PET-OMat-S (machine-learned potential) predicts that Co3V2 (space group I4/mmm, tetragonal) has a frequency of the lowest Γ-point optical mode (negative values denote imaginary frequencies) of 96.35 cm-1.
DFT (PBEsol) gives BeCd2MgS4 (space group Pm, monoclinic) a frequency of the lowest Γ-point optical mode (negative values denote imaginary frequencies) of 38.44 cm-1, a direction-averaged optical dielectric constant of 5.462 and a long-wavelength index of refraction (isotropic average) of 2.337.